{"compound": "alpha-FeBiO3", "method": "MACE-MPA-0 (machine-learned potential)", "remark": "not the ground state", "unit-cell volume (hexagonal axes, Z = 6) [Å³]": 393.9}
{"compound": "Nb3TaGa2O12", "space_group": "Cmmm, No. 65", "method": "r²SCAN", "volume of the unit cell [Å³]": 400.3, "number of formula units Z": 2, "volume per atom [Å³]": 11.12}
{"compound": "HfMgLi2O4", "space_group": "I-4m2, No. 119", "method": "r2SCANh", "conventional cell volume (16 atoms) [Å³]": 155.8, "volume per atom [Å³]": 9.740}
{"compound": "CuCoNb4", "space_group": "P4/mcc, No. 124", "method": "r²SCAN", "volume of the conventional unit cell (12 atoms) [Å³]": 189.2, "volume per atom [Å³]": 15.77}
{"compound": "Ir3YB2", "space_group": "P6/mmm, No. 191", "method": "HSE", "volume of the conventional unit cell (6 atoms) [Å³]": 79.19, "volume per atom [Å³]": 13.20}
{"compound": "Pt3Co", "space_group": "P4/nmm, No. 129", "method": "GGA-PBEsol", "volume of the unit cell [Å³]": 111.9, "number of formula units Z": 2, "volume per atom [Å³]": 13.98}
{"compound": "La4YSn3", "space_group": "I4/mcm", "method": "r²SCAN", "unit cell volume (Z = 4) [Å³]": 1022}
{"compound": "TiScMnO5", "space_group": "P4mm, No. 99", "method": "r2SCAN+U", "unit-cell volume [Å³]": 105.4, "number of atoms in the cell": 8}